Simulation summary

Nb2Co2Ir in P4/mbm was studied in DFT (r2SCAN), where its interband ε2 (0.5 eV) equals 39, its interband ε2 (0.75 eV) equals 39, its interband ε2 (1 eV) equals 37, its interband ε2 (1.25 eV) equals 40, its interband ε2 (1.5 eV) equals 41 and its interband ε2 (2 eV) equals 28.
Ca3Ag2Zn9 in Immm was studied in DFT (r2SCAN), where its interband ε2 (3 eV) equals 7.7 and its interband ε2 (5 eV) equals 4.3.
Within DFT (r2SCAN), Ca3RhAg in Fmmm is found to have an interband ε2 (0.5 eV) of 45, an interband ε2 (0.75 eV) of 35, an interband ε2 (1 eV) of 30, an interband ε2 (1.25 eV) of 25, an interband ε2 (1.5 eV) of 18 and an interband ε2 (2 eV) of 11.
TlSr(CO3)2 in C2/c was studied in DFT (r2SCAN), where its interband ε2 (0.5 eV) equals 12, its interband ε2 (0.75 eV) equals 3.9, its interband ε2 (1 eV) equals 0.63, its interband ε2 (1.25 eV) equals 0.20, its interband ε2 (1.5 eV) equals 0.55 and its interband ε2 (2 eV) equals 1.6.
cubic perovskite CsHgCl3 was studied in r2SCAN+rVV10, where its interband ε2 (0.5 eV) equals 0.00, its interband ε2 (0.75 eV) equals 0.00, its interband ε2 (1 eV) equals 0.00, its interband ε2 (1.25 eV) equals 0.01, its interband ε2 (1.5 eV) equals 0.50 and its interband ε2 (2 eV) equals 0.83.
Within DFT (r2SCAN), HfNi4Pd in F-43m is found to have an interband ε2 (0.5 eV) of 93, an interband ε2 (0.75 eV) of 74, an interband ε2 (1 eV) of 62, an interband ε2 (1.25 eV) of 50, an interband ε2 (1.5 eV) of 36 and an interband ε2 (2 eV) of 21.
Ca3AuSn2 in P4/mmm was studied in DFT (r2SCAN), where its interband ε2 (0.5 eV) equals 44, its interband ε2 (0.75 eV) equals 29, its interband ε2 (1 eV) equals 27, its interband ε2 (1.25 eV) equals 18, its interband ε2 (1.5 eV) equals 13 and its interband ε2 (2 eV) equals 10.
RhPdPt2 in P4/mmm was studied in DFT (r2SCAN), where its interband ε2 (0.5 eV) equals 161, its interband ε2 (0.75 eV) equals 109, its interband ε2 (1 eV) equals 67, its interband ε2 (1.25 eV) equals 42, its interband ε2 (1.5 eV) equals 33 and its interband ε2 (2 eV) equals 24.